Within a learned potential, harmonic, at constant volume, on a structure that the potential relaxed and DFT didn't, monoclinic BaCd2I6 (P2/c) is found to have a harmonic phonon heat capacity at 298 K calculated with a machine-learned potential of 220.5 J/(mol K).

hexagonal CsTc3Te3 (P63/m) was studied in a learned potential, harmonic, at constant volume, on a structure that the potential relaxed and DFT didn't, where its harmonic phonon heat capacity at 298 K calculated with a machine-learned potential equals 166.6 J/(mol K).

hexagonal BeMo3Sn2Ta3 (P-62m) (element: Sn) was studied in a learned potential, harmonic, at constant volume, on a structure that the potential relaxed and DFT didn't, where its harmonic phonon heat capacity at 298 K calculated with a machine-learned potential equals 202.5 J/(mol K).

tetragonal As3BGa2O12 (I-4) was studied in a learned potential, harmonic, at constant volume, on a structure that the potential relaxed and DFT didn't, where its harmonic phonon heat capacity at 298 K calculated with a machine-learned potential equals 292 J/(mol K).

Within a learned potential, harmonic, at constant volume, on a structure that the potential relaxed and DFT didn't, rhombohedral GaNb8Ti (R3m) is found to have a harmonic phonon heat capacity at 298 K calculated with a machine-learned potential of 237 J/(mol K).

monoclinic Gd2O7Rb8 (P21/c) was studied in a learned potential, harmonic, at constant volume, on a structure that the potential relaxed and DFT didn't, where its harmonic phonon heat capacity at 298 K calculated with a machine-learned potential equals 389 J/(mol K).

Within a learned potential, harmonic, at constant volume, on a structure that the potential relaxed and DFT didn't, Ba2Cd3Al (Pmc21) is found to have a harmonic phonon heat capacity at 298 K calculated with a machine-learned potential of 146.4 J/(mol K).

trigonal Br6Mg2Zr (P3m1) was studied in a learned potential, harmonic, at constant volume, on a structure that the potential relaxed and DFT didn't, where its harmonic phonon heat capacity at 298 K calculated with a machine-learned potential equals 211.5 J/(mol K).

tetragonal Cu4In4K (I4/m) (element: K) was studied in a learned potential, harmonic, at constant volume, on a structure that the potential relaxed and DFT didn't, where its harmonic phonon heat capacity at 298 K calculated with a machine-learned potential equals 217.8 J/(mol K).

When MoO3 (rhombic, Pnma) is measured, the heat capacity is 73.64 J/(mol K) (single crystal, 298.73 K). MoO3 (Ama2) was studied in a learned potential, harmonic, at constant volume, on a structure that the potential relaxed and DFT didn't, where its harmonic phonon heat capacity at 298 K calculated with a machine-learned potential equals 71.6 J/(mol K).

Ba4HgGa (P4/mmm) was studied in a learned potential, harmonic, at constant volume, on a structure that the potential relaxed and DFT didn't, where its harmonic phonon heat capacity at 298 K calculated with a machine-learned potential equals 148.2 J/(mol K).

cubic GdH6MgOs (F-43m) (element: H) was studied in a learned potential, harmonic, at constant volume, on a structure that the potential relaxed and DFT didn't, where its harmonic phonon heat capacity at 298 K calculated with a machine-learned potential equals 114.3 J/(mol K).

tetragonal Ba3CaNd8O20Pd4 (I4) (element: Ca) was studied in a learned potential, harmonic, at constant volume, on a structure that the potential relaxed and DFT didn't, where its harmonic phonon heat capacity at 298 K calculated with a machine-learned potential equals 752 J/(mol K).

monoclinic Cl6Na2Pt (P21/c) (element: Na) was studied in a learned potential, harmonic, at constant volume, on a structure that the potential relaxed and DFT didn't, where its harmonic phonon heat capacity at 298 K calculated with a machine-learned potential equals 207.9 J/(mol K).

hexagonal BiF6Lu (P-6) was studied in a learned potential, harmonic, at constant volume, on a structure that the potential relaxed and DFT didn't, where its harmonic phonon heat capacity at 298 K calculated with a machine-learned potential equals 173.6 J/(mol K).

Within a learned potential, harmonic, at constant volume, on a structure that the potential relaxed and DFT didn't, cubic Be2RuZn (Fm-3m) is found to have a harmonic phonon heat capacity at 298 K calculated with a machine-learned potential of 82.8 J/(mol K).

Within PET-MAD, harmonic, at constant volume, on a structure that the potential relaxed and DFT didn't, LiYSb2 (P4/nmm) is found to have a harmonic phonon heat capacity at 298 K calculated with a machine-learned potential of 93.6 J/(mol K).

Within a learned potential, harmonic, at constant volume, on a structure that the potential relaxed and DFT didn't, KSrAs (P63/mmc) (element: Sr) is found to have a harmonic phonon heat capacity at 298 K calculated with a machine-learned potential of 72.9 J/(mol K).

Within a learned potential, harmonic, at constant volume, on a structure that the potential relaxed and DFT didn't, tetragonal CoNa4O4 (P-421c) is found to have a harmonic phonon heat capacity at 298 K calculated with a machine-learned potential of 187.2 J/(mol K).

Within a learned potential, harmonic, at constant volume, on a structure that the potential relaxed and DFT didn't, monoclinic F7GeLiMn (C2) is found to have a harmonic phonon heat capacity at 298 K calculated with a machine-learned potential of 199 J/(mol K).

Within a learned potential, harmonic, at constant volume, on a structure that the potential relaxed and DFT didn't, KNaAl2Si6O16 (Cm) is found to have a harmonic phonon heat capacity at 298 K calculated with a machine-learned potential of 406 J/(mol K).

Within a learned potential, harmonic, at constant volume, on a structure that the potential relaxed and DFT didn't, MgGa2Br8 (C2/m) is found to have a harmonic phonon heat capacity at 298 K calculated with a machine-learned potential of 261 J/(mol K).

Within a learned potential, harmonic, at constant volume, on a structure that the potential relaxed and DFT didn't, monoclinic HfZr2 (C2/m) is found to have a harmonic phonon heat capacity at 298 K calculated with a machine-learned potential of 72.3 J/(mol K).

Within PET-MAD, harmonic, at constant volume, on a structure that the potential relaxed and DFT didn't, rhombohedral Li8SiSr (R-3m) (element: Sr) is found to have a harmonic phonon heat capacity at 298 K calculated with a machine-learned potential of 221 J/(mol K).